First-principles data

* CoFe6 (I4/mmm, tetragonal): PBEsol cell volume V (14 atoms) 153.3 Å³
* Mg14CdAl (P-6m2): r2SCAN cell volume V (Z = 1) 349.0 Å³, volume per atom 21.81 Å³
* Cd2OSe (Pnma, orthorhombic): HSE06 cell volume V 327.4 Å³, number of formula units Z 4
* ScGaAlN3 (P-3m1): r2SCAN cell volume V (Z = 2) 116.1 Å³
* Ni6ZrCaSi4 (P6/mmm, hexagonal): PBE cell volume V 163.9 Å³, number of atoms in the cell 12
* CaRb2H4 (I4/mmm, tetragonal): HSE06 cell volume V (14 atoms) 299.4 Å³
* BiIn (I4/m, tetragonal): PBEsol cell volume V 471.1 Å³, number of formula units Z 8
* Pb2STe (C2/m, monoclinic): LDA cell volume V 457.2 Å³, number of formula units Z 4
* rhombohedral Sb (R-3m): PBE cell volume V (hexagonal axes, 6 atoms) 190.6 Å³, volume per atom 31.77 Å³
* Au3Cr (Pm-3m, cubic): PBEsol cell volume V 66.05 Å³, number of formula units Z 1
* IrCu2Sr2O5 (P2/m, monoclinic): r2SCAN cell volume V 298.0 Å³, number of formula units Z 2
* cubic Laves phase Ni2La: PBEsol cell volume V 378.3 Å³, number of formula units Z 8
* ZnCd3S4 (P-43m, cubic): r2SCAN cell volume V (8 atoms) 189.7 Å³
* Zn2CdS3 (Cc, monoclinic): HSE06 cell volume V (Z = 4) 519.1 Å³, volume per atom 21.63 Å³
* Rb3Bi2UTe6 (C2/m): r²SCAN+rVV10 cell volume V 927.8 Å³, number of formula units Z 2
* B2NAs (C2/m, monoclinic): GFN1-xTB (tight binding) cell volume V (16 atoms) 162.8 Å³, volume per atom 10.17 Å³